Crystal	Space group	Method	Remark	Net moment [μB per formula unit]
PuH2CP2O6	C2/m	r2SCAN+U	-	4.00
LiNi2Fe2ScO10B2	Pbam	r2SCAN+U	-	0.00
FrTlY2Te4	P2/m	r2SCAN+rVV10	-	0.00
2M-WS2	-	r2SCAN+D4	-	0.00
Al5MgLi2	I4/mmm	r²SCAN	-	0.00
Pd2Pt3Fe2	C2/m	HSE06	another spin order may be lower	8.35
CrTi5ZrN7	I4mm	r²SCAN	another spin order may be lower	2.39
Mo3Ac2S12	C2/c	r²SCAN	-	0.00